Computed values

r2SCAN+SOC gives the (001) surface of Ta<sub>2</sub>Nb<sub>2</sub>Ru intermetallic in I4/mmm, tetragonal (16.3 Å film) (remark: doubtful: it includes the strain energy of another functional's geometry) a surface energy of 3.3 J/m². HISS predicts that the (110) surface of ordered PdGe<sub>0.5</sub>Si<sub>0.5</sub> in P4mm, tetragonal (9.6 Å film) (remark: doubtful: it includes the strain energy of another functional's geometry) has a surface energy of 0.7 J/m². r2SCAN predicts that the (10-2) surface of CeGe7O16 in C2 has a surface energy of 1.1 J/m². r2SCAN gives the (21-31) surface of calcium iridium oxide Ca<sub>3</sub>IrO<sub>6</sub> in R-3, rhombohedral (remark: may be polar) a surface energy of 1.2 J/m².